Calculated properties

crystal; space group; functional; result
cubic Al3In; Pm-3m; PBE+SOC; "unit cell volume 76.82 Å³; number of atoms in the cell 4"
hcp Pb; P63/mmc; r²SCAN; "conventional cell volume (2 atoms) 61.84 Å³; volume per atom 30.92 Å³"
Na13Sn4TcO18; C2; r²SCAN+rVV10; unit cell volume (72 atoms) 856.8 Å³
AlScIn2N4; I-4m2; GGA-PBEsol; "cell volume 179.9 Å³; number of formula units Z 2"
orthorhombic LaMgSn; Fmmm; vdW-DF-C09; "unit-cell volume 674.9 Å³; number of atoms in the cell 24"
monoclinic MgMnRbTe3; P2_1/m; r²SCAN+rVV10; "volume of the conventional unit cell (12 atoms) 404.6 Å³; volume per atom 33.72 Å³"
cubic tungsten; Im-3m; EAM (force field); "conventional cell volume 30.96 Å³; number of atoms in the cell 2"
MgCu2SiS2Se2; Fmm2; HSE; unit cell volume (Z = 4) 655.6 Å³
orthorhombic sodium disilicate; Ccc2; GGA-PBE; conventional cell volume (Z = 4) 512.5 Å³
orthorhombic CCsNS; Pnma; GGA-PBEsol; "unit-cell volume 421.7 Å³; number of formula units Z 4"
α-germanium selenide; -; rVV10; "conventional cell volume 200.6 Å³; number of formula units Z 4"
hexagonal nitrogen; P6_3/mmc; vdW-DF-cx; "volume of the unit cell 84.34 Å³; number of atoms in the cell 4"
orthorhombic PtTa; Cmcm; GGA-PBEsol; "unit cell volume (8 atoms) 130.5 Å³; volume per atom 16.31 Å³"
monoclinic Li2Na3O5Sb; Cm; N12; cell volume (Z = 2) 262.5 Å³
KAg3ZrSe2S2; Cmm2; DFT-LDA; cell volume (Z = 2) 453.1 Å³
ZrTc4Ge2; Cmmm; r²SCAN; unit cell volume (Z = 2) 226.1 Å³
orthorhombic Si4TiZr; Amm2; LAK; "cell volume V 188.6 Å³; number of formula units Z 2"
tetragonal Ni3Pt12W; P4/mmm; r²SCAN; "unit cell volume 232.8 Å³; number of formula units Z 1"
triclinic C8H12S4; P-1; vdW-DF-cx; "volume of the conventional unit cell 266.3 Å³; number of formula units Z 1; volume per atom 11.10 Å³"
tetragonal Mo4Nb3W; P4/mmm; GGA-PBEsol; unit-cell volume (Z = 1) 128.7 Å³
MgAg2SnTe3Se; Cm; PET-OMat-S (machine-learned potential); "cell volume V 524.7 Å³; number of atoms in the cell 16"
tetragonal CrSi3V4; I4/mcm; r²SCAN; "unit cell volume 405.8 Å³; number of atoms in the cell 32"
rhombohedral CuHf2V3; R-3m; MACE-MPA-0 (machine-learned potential); "volume of the conventional unit cell (hexagonal axes) 288.3 Å³; number of atoms in the cell 18"
monoclinic GaIr2La2; C2/c; r²SCAN; "cell volume 444.2 Å³; number of atoms in the cell 20"